DFT results

formula	symmetry	functional	result
Tl₂ErYS₄	P2/m	r2SCAN+rVV10 shifted to the HSE06 gap	n (E ∥ b, λ = 589 nm) 2.71; index of refraction for a-polarized light (589 nm) 2.71; refractive index at 589 nm normal to the ab plane 2.82
thallium difluorophosphate	Cmcm	r2SCAN+rVV10 shifted to the HSE06 gap	index of refraction for a-polarized light (589 nm) 1.75; n (E ∥ b, λ = 589 nm) 1.67; RI at 589 nm (along c) 1.70
Hf₂ZrNi₄Bi₂Sb₂	I4̄2m	r2SCAN shifted to the HSE06 gap	ordinary-ray index of refraction at a wavelength of 589 nm 5.10; RI at 589 nm (along c) 4.90
K₅CuSb₂	R3̄m	r2SCAN+rVV10 shifted to the HSE06 gap	ordinary-ray index of refraction at a wavelength of 589 nm 2.82; RI at 589 nm (along c) 4.05
C₇H₅BrO₂	P2₁/c	r2SCAN+rVV10 shifted to the HSE06 gap	n (E ∥ b, λ = 589 nm) 1.78; n(589 nm) at 7° from the a axis 2.00; RI at 589 nm (close to the ab-plane normal) 2.12
Gd₂TiO₅	Pnma	r2SCAN shifted to the HSE06 gap	index of refraction for a-polarized light (589 nm) 2.05; n (E ∥ b, λ = 589 nm) 2.04; RI at 589 nm (along c) 2.06
calcium zirconium sulfide	Pnma	r2SCAN shifted to the HSE06 gap	index of refraction for a-polarized light (589 nm) 3.15; n (E ∥ b, λ = 589 nm) 3.04; RI at 589 nm (along c) 3.14
C₁₃H₁₄N₃O₄P	C2	r2SCAN+rVV10 shifted to the HSE06 gap	refractive index at 589 nm at 22° to the c axis 1.57; n (E ∥ b, λ = 589 nm) 1.93; n(589 nm) at 42° from the a axis 2.20
K2ZnBr4	P21	r2SCAN+rVV10 shifted to the HSE06 gap	n (E ∥ b, λ = 589 nm) 1.74; refractive index nearly perpendicular to (100) at a wavelength of 589 nm 1.75; refractive index at 589 nm at 3° to the c axis 1.75
Cs3Bi2Br6Cl3	P-3m1	r2SCAN+rVV10 shifted to the HSE06 gap	ordinary-ray index of refraction at a wavelength of 589 nm 2.12; RI at 589 nm (along c) 2.10
Ba₂SrMoO₆	I4/m	r2SCAN shifted to the HSE06 gap	ordinary-ray index of refraction at a wavelength of 589 nm 2.19; RI at 589 nm (along c) 2.20
Cs₂La₂TeS₃	P3m1	r2SCAN+rVV10 shifted to the HSE06 gap	ordinary-ray index of refraction at a wavelength of 589 nm 2.47; RI at 589 nm (along c) 2.33
CaHgBr₂	R3̄m	r2SCAN+rVV10 shifted to the HSE06 gap	ordinary-ray index of refraction at a wavelength of 589 nm 2.02; RI at 589 nm (along c) 1.97
RbBiOsO₆	P312	r2SCAN shifted to the HSE06 gap	ordinary-ray index of refraction at a wavelength of 589 nm 0.44; RI at 589 nm (along c) 2.37
CeNdH2Br4	P-6m2	r2SCAN+rVV10 shifted to the HSE06 gap	ordinary-ray index of refraction at a wavelength of 589 nm 1.94; RI at 589 nm (along c) 1.87
Li2CaOsO6	P21/c	r2SCAN shifted to the HSE06 gap	n(589 nm) at 61° from the a axis 3.12; n (E ∥ b, λ = 589 nm) 3.27; refractive index at 589 nm at 27° to the c axis 3.43
SrCrReO₆	P312	r2SCAN+U shifted to the HSE06 gap	ordinary-ray index of refraction at a wavelength of 589 nm 2.49; RI at 589 nm (along c) 2.20
C₈H₁₁BF₄N₆O₂	P1̄	r2SCAN+rVV10 shifted to the HSE06 gap	n(589 nm) at 43° from the a axis 1.46; n (λ = 589 nm, E at 63° to b) 1.76; n (λ = 589 nm, E at 27° to b) 1.97
Mg2NbMoO6	R3	r2SCAN+U shifted to the HSE06 gap	ordinary-ray index of refraction at a wavelength of 589 nm 2.43; RI at 589 nm (along c) 2.44
RbCeTa₂O₇	P4/mmm	r2SCAN+U shifted to the HSE06 gap	ordinary-ray index of refraction at a wavelength of 589 nm 1.94; RI at 589 nm (along c) 1.99
BaMo₂O₄(PO₄)₂	P2₁/c	r2SCAN shifted to the HSE06 gap	n(589 nm) at 4° from the a axis 1.89; n (E ∥ b, λ = 589 nm) 1.95; RI at 589 nm (close to the ab-plane normal) 2.04
potassium perbromate	Pnma	r2SCAN shifted to the HSE06 gap	index of refraction for a-polarized light (589 nm) 1.67; n (E ∥ b, λ = 589 nm) 1.65; RI at 589 nm (along c) 1.66
ZnInAsSe	R3m	r2SCAN+rVV10 shifted to the HSE06 gap	ordinary-ray index of refraction at a wavelength of 589 nm 3.17; RI at 589 nm (along c) 3.16
C₄H₁₂O₃P₂	C2/c	r2SCAN+rVV10 shifted to the HSE06 gap	refractive index at 589 nm at 8° to the c axis 1.58; n (E ∥ b, λ = 589 nm) 1.60; refractive index nearly perpendicular to (100) at a wavelength of 589 nm 1.60
Ca₁₀V₆O₂₅	P3̄	r2SCAN shifted to the HSE06 gap	ordinary-ray index of refraction at a wavelength of 589 nm 1.99; RI at 589 nm (along c) 1.96
Ba₂Sc₂O₅	Pbam	r2SCAN shifted to the HSE06 gap	index of refraction for a-polarized light (589 nm) 2.00; n (E ∥ b, λ = 589 nm) 2.02; RI at 589 nm (along c) 2.01
BaMgZnO₃	Cmcm	r2SCAN shifted to the HSE06 gap	index of refraction for a-polarized light (589 nm) 1.95; n (E ∥ b, λ = 589 nm) 1.96; RI at 589 nm (along c) 1.95
K4CdO3	Cc	r2SCAN shifted to the HSE06 gap	refractive index at 589 nm at 3° to the c axis 1.77; n (E ∥ b, λ = 589 nm) 1.84; refractive index nearly perpendicular to (100) at a wavelength of 589 nm 1.92
Cu₂ZnZrS₄	I4̄2m	r2SCAN shifted to the HSE06 gap	ordinary-ray index of refraction at a wavelength of 589 nm 2.98; RI at 589 nm (along c) 3.10
Hf₃SnO₈	P2	r2SCAN shifted to the HSE06 gap	n (E ∥ b, λ = 589 nm) 2.00; n(589 nm) at 4° from the a axis 2.04; RI at 589 nm (close to the ab-plane normal) 2.06
C₃H₆K₂N₁₀O₄	P1̄	r2SCAN+rVV10 shifted to the HSE06 gap	n(589 nm) at 18° from the a axis 1.48; n (λ = 589 nm, E at 37° to b) 1.82; refractive index at 589 nm at 13° to the c axis 1.99
CuMgMn3O8	C2/m	r2SCAN+U shifted to the HSE06 gap	RI at 589 nm (close to the ab-plane normal) 2.02; n (E ∥ b, λ = 589 nm) 2.38; n(589 nm) at 3° from the a axis 2.41